Computed values

We ran r²SCAN on tetragonal Bi2TmO4I in P4/mmm and found that its highest spin magnetic moment among all atomic sites is 1.927 μB.
We ran r²SCAN on orthorhombic gadolinium tungstate (Gd2W3O12) in Pbcn and found that its absolute local spin moment on Gd including SOC is 6.83 μB.
We ran HSE06 on a (211)-oriented surface of fluorite zirconium dioxide (half a plane of ZrO2 termination above ZrO2, from the bulk band edges) and found that its surface electron affinity χ is 2.34 eV. When ZrO2 (phase not stated) is measured, the surface electron affinity is 2.4 eV.
When orthorhombic SnCa2Se4 in Cmmm is calculated with r2SCAN+rVV10, the splitting of the top two valence bands is 0.12 eV.
When trigonal InCo3Ti2 in P-3m1 is calculated with r²SCAN, the Ti–Co nearest-neighbor distance is 2.49 Å and the Co–In nearest-neighbor distance is 2.62 Å.
When rhombohedral AgLi2SbBr6 in R3 is calculated with r2SCAN+rVV10, the CBM effective mass is 1.20 m_0.
When Cu5CdSi8O20(OH)4 in P1 is calculated with r2SCAN+U+rVV10, the mean atomic volume is 10.9 Å3/atom.
When K5CuAs2 in P63/mmc is calculated with r2SCAN+rVV10, the dE_g/dP is 111 meV/GPa, the calculated slope of Eg versus the natural logarithm of volume is -2.17 eV, the calculated derivative of the smallest direct gap with respect to ln V is -2.63 eV and the inverse volume compressibility is 19.6 GPa.
When orthorhombic VZnN2 in Pna21 (double counting: following, bands: pbesol, kelvin: 600) is calculated with PBEsol+DMFT at 600 K, the relative DMFT spectral weight of the magnetic ions at the poorer gap edge (taken as 0 for no gap or a gap set by a wide band) is 0.00 %.
When a (10-2)-oriented surface of triclinic NbS2F2 in P-1 (half a plane of S termination above half a plane of S and F, from the bulk band edges) is calculated with HSE06, the surface electron affinity χ is 3.59 eV.
We ran HSE06 on rhombohedral IrLa2K2O7 in R-3c and found that its calculated Eg is 2.20 eV.
When monoclinic Cu3K2P4O12F4 in P21/c is calculated with r2SCAN+U, the formation enthalpy is -2.27 eV atom⁻¹.
We ran r²SCAN on a (10-1)-oriented surface of monoclinic Cu3O4 in P21/c and found that its specific surface energy is 0.95 J m-2.
We ran r2SCAN+U on monoclinic WInO2 in C2/m and found that its normalized volume derivative of the magnetic moment, (V/M)(dM/dV) is 0.25 and its inverse volume compressibility is 85.5 GPa.
When HfNi5As in P4/mmm is calculated with SevenNet-0 (machine-learned potential), the bulk modulus is 181 GPa.
When CoBi3 in R32 is calculated with r2SCAN+rVV10, the formation enthalpy is 0.12 eV atom⁻¹.
We ran r2SCAN+rVV10 shifted to the HSE06 gap on triclinic C36H16N4O2 in P-1 and found that its static refractive index n(0) is 2.54, its high-frequency dielectric constant ε∞ is 6.43, its Δn(λ → ∞) is 1.823, its double refraction for 589 nm light is 2.419, its lowest photon energy with direct absorption coefficient α_dir ≥ 1 μm⁻¹ is 1.17 eV and its calculated absorption onset relative to the band gap is 0.01 eV.
When orthorhombic ZnRhSr in Pnma is calculated with r²SCAN, the small-sphere absorption in water over the 400–700 nm range is 19 μm²/μm³ and the small-sphere absorption in water over the 700–1350 nm range is 6.4 μm²/μm³.
We ran r2SCAN+rVV10 on a (103)-oriented surface of tetragonal Ga2InAg3Se6 in I-4 (2 Se termination above Se and 3 Ga, from the bulk band edges) and found that its surface ionization energy is 5.72 eV.
We ran HSE06 on trigonal ZnMgSe2 in P3m1 and found that its calculated minimum direct energy gap is 2.33 eV, its calculated band gap with SOC is 2.19 eV and its calculated minimum vertical band gap in the presence of SOC is 2.19 eV.
We ran r2SCAN+rVV10 on monoclinic CdHg2K2Te4 in C2/m and found that its mean Bader atomic volume of potassium is 22.9 Å^3, its mean Bader atomic volume of mercury is 26.7 Å^3, its mean Bader atomic volume of cadmium is 21.1 Å^3 and its mean Bader atomic volume of tellurium is 44.5 Å^3.
We ran r²SCAN on orthorhombic MnYB4 in Pbam and found that its mean atomic volume is 9.7 Å3/atom.
When tetragonal PdTi2Si2 in P4/mbm is calculated with PET-OMat-S (machine-learned potential), the lowest optical-branch frequency at the BZ center (negative for an imaginary mode) is 92.80 cm-1.
We ran r²SCAN on CsKOsO4 in I-4 (on the lattice of CsRbOsO4) and found that its calculated Eg is 1.53 eV.